* LaSb3O9 (No. 63), chlorine replacing oxygen (Cl_O), 8f site, fractional coordinates 0, 0.16, 0.62: r²SCAN with HSE06 band edges (remark: further charges may be stable) unpaired electrons (charge +1) 0.00, unpaired electrons (charge 0) 1
* γ-orthorhombic B, aluminum at a substitutional site (Al_B), 4g (0.33, 0.98, 0): r²SCAN with HSE06 band edges unpaired electrons (charge +2) 0.00, unpaired electrons (charge +1) 1, unpaired electrons (charge 0) 0.00
* YBO2Se (No. 36), vacant selenium site (Vac_Se): r²SCAN with HSE06 band edges (remark: further charges may be stable) unpaired electrons (charge +2) 0.00, unpaired electrons (charge +1) 1, unpaired electrons (charge 0) 0.00
* Nb3SBr7 (No. 156), selenium replacing bromine (Se_Br), 3d position, fractional coordinates 0.83, 0.17, 0.73: r²SCAN+rVV10 with HSE06 band edges unpaired electrons (charge +1) 0.00, unpaired electrons (charge 0) 1, unpaired electrons (charge -1) 0.00
* MgPdPt2O6 (No. 65), vacant platinum site (Vac_Pt): r²SCAN with HSE06 band edges unpaired electrons (charge -2) 2, unpaired electrons (charge -3) 1, unpaired electrons (charge -4) 0.00
* YAB (YAl3(BO3)4), europium replacing yttrium (Eu_Y): r²SCAN with HSE06 band edges unpaired electrons (charge 0) 6, unpaired electrons (charge -1) 7
* BaMgTe2 (No. 62), vacant magnesium site (Vac_Mg): r²SCAN+rVV10 with HSE06 band edges unpaired electrons (charge 0) 0.00, unpaired electrons (charge -1) 1, unpaired electrons (charge -2) 0.00
* Al4CO4 (Cmc21), O on C's site: r²SCAN with HSE06 band edges unpaired electrons (charge +2) 0.00, unpaired electrons (charge +1) 1, unpaired electrons (charge 0) 0.00, unpaired electrons (charge -1) 1
* CuAu-I ordered InGaAs2 (P-4m2), As on Ga's site: r²SCAN+rVV10 with HSE06 band edges unpaired electrons (charge +2) 0.00, unpaired electrons (charge +1) 1, unpaired electrons (charge 0) 0.00
* RbGaCr2O8 (No. 12), chromium-on-gallium antisite (Cr_Ga): r²SCAN with HSE06 band edges (remark: further charges may be stable) unpaired electrons (charge +2) 1, unpaired electrons (charge +1) 2, unpaired electrons (charge 0) 3
* PbUO4 (Pbcm), Fe on U's site: r²SCAN with HSE06 band edges (remark: further charges may be stable) unpaired electrons (charge -1) 3, unpaired electrons (charge -2) 4, unpaired electrons (charge -3) 5, unpaired electrons (charge -4) 4
* Ag2ZnSiTe4 (No. 82), phosphorus replacing silicon (P_Si): r²SCAN+rVV10 with HSE06 band edges unpaired electrons (charge +1) 0.00, unpaired electrons (charge 0) 1, unpaired electrons (charge -1) 0.00
* zircon-type LuVO4, vacant vanadium site (Va_V): r²SCAN with HSE06 band edges (remark: further charges may be stable) unpaired electrons (charge +2) 1, unpaired electrons (charge +1) 0.00, unpaired electrons (charge -1) 0.00, unpaired electrons (charge -2) 1, unpaired electrons (charge -3) 0.00
* K4B10O15(OH)4 (No. 15), nitrogen replacing oxygen (N_O), 8f site, fractional coordinates 0.17, 0.49, 0.03: r²SCAN with HSE06 band edges unpaired electrons (charge 0) 1, unpaired electrons (charge -1) 0.00
* 10H-ZnS, vacant sulfur site (Vac_S), site 2a: 0 0 0.28: r²SCAN with HSE06 band edges unpaired electrons (charge +2) 0.00, unpaired electrons (charge 0) 0.00, unpaired electrons (charge -1) 1, unpaired electrons (charge -2) 0.00
* NaCdAs (Pnma), C on As's site: r²SCAN with HSE06 band edges unpaired electrons (charge 0) 1, unpaired electrons (charge -1) 0.00
* orthorhombic SrZrO3 (No. 62), vacant zirconium site (Vac_Zr): r²SCAN with HSE06 band edges unpaired electrons (charge +4) 2, unpaired electrons (charge +3) 1, unpaired electrons (charge +2) 0.00, unpaired electrons (charge 0) 0.00, unpaired electrons (charge -4) 0.00
* CaP4O11 (No. 64), nitrogen replacing oxygen (N_O), 16g (0.1, 0.01, 0.27): r²SCAN with HSE06 band edges unpaired electrons (charge 0) 1, unpaired electrons (charge -1) 0.00
* γ-TeO2, tin replacing tellurium (Sn_Te): r²SCAN with HSE06 band edges (remark: further charges may be stable) unpaired electrons (charge 0) 0.00, unpaired electrons (charge -1) 1, unpaired electrons (charge -2) 0.00
* cubic Si3N4, vacant nitrogen site (Vac_N): r²SCAN with HSE06 band edges unpaired electrons (charge +3) 0.00, unpaired electrons (charge +2) 1, unpaired electrons (charge +1) 0.00, unpaired electrons (charge 0) 1, unpaired electrons (charge -1) 0.00
* Cu6TaNbSe8 (F-43m), W on Nb's site: r²SCAN with HSE06 band edges (remark: further charges may be stable) unpaired electrons (charge +1) 0.00, unpaired electrons (charge 0) 1
* MgHgCd2Se4 (No. 121), lithium replacing mercury (Li_Hg): r²SCAN+rVV10 with HSE06 band edges unpaired electrons (charge +1) 0.00, unpaired electrons (charge 0) 1, unpaired electrons (charge -1) 0.00
* inverse spinel Zn2SnO4 (No. 74), native oxygen interstitial (O_i): r²SCAN with HSE06 band edges unpaired electrons (charge +1) 1, unpaired electrons (charge 0) 0.00
* K2HfH6 (P-62m), H vacancy, site 3g at 0.69 0 0.5: r²SCAN with HSE06 band edges unpaired electrons (charge +1) 0.00, unpaired electrons (charge 0) 1, unpaired electrons (charge -1) 0.00
* Ag2MgSnSe4 (I-4), Se vacancy: r²SCAN+rVV10 with HSE06 band edges (remark: further charges may be stable) unpaired electrons (charge +2) 0.00, unpaired electrons (charge +1) 1, unpaired electrons (charge 0) 0.00
* Mg2SiO4 (Fd-3m), Cl on O's site: r²SCAN with HSE06 band edges unpaired electrons (charge +1) 0.00, unpaired electrons (charge 0) 1, unpaired electrons (charge -1) 0.00
* InAl3As4 (P-43m), Sn on In's site: r²SCAN with HSE06 band edges unpaired electrons (charge +1) 0.00, unpaired electrons (charge 0) 1
* triclinic Ag2Mo2O7, nitrogen replacing oxygen (N_O), atomic position 2i: 0.14, 0.75, 0.84: r²SCAN with HSE06 band edges unpaired electrons (charge +3) 0.00, unpaired electrons (charge +2) 1, unpaired electrons (charge +1) 0.00, unpaired electrons (charge 0) 1, unpaired electrons (charge -1) 0.00
* rock-salt CaS (Fm-3m), Li on Ca's site: r²SCAN with HSE06 band edges (remark: further charges may be stable) unpaired electrons (charge 0) 1, unpaired electrons (charge -1) 0.00
* C6H4Ag2N8 (Pna21), N vacancy, site 4a at 0.15 0.28 0.47: r²SCAN+rVV10 with HSE06 band edges (remark: further charges may be stable; Its formation energy is below zero at every Fermi level, so either the crystal takes up this defect in bulk, or a competing phase that would limit it isn't listed) unpaired electrons (charge +1) 0.00, unpaired electrons (charge 0) 1
* FeSe2 (Pa-3), Se vacancy: r²SCAN with HSE06 band edges unpaired electrons (charge +1) 3, unpaired electrons (charge 0) 0.00
* ScVO4 (No. 63), native oxygen interstitial (O_i): r²SCAN with HSE06 band edges unpaired electrons (charge +2) 0.00, unpaired electrons (charge +1) 1, unpaired electrons (charge 0) 0.00, unpaired electrons (charge -2) 0.00